When orthorhombic CaNbO2N (calcium niobium oxynitride) (Pmc21) is calculated with DFT-r2SCAN, the unit cell volume (Z = 4) is 248.6 Å³.

We ran DFT-HSE06 on Rb2Si2Se5 (C2/c) and found that its volume of the conventional unit cell (72 atoms) is 2503 Å³.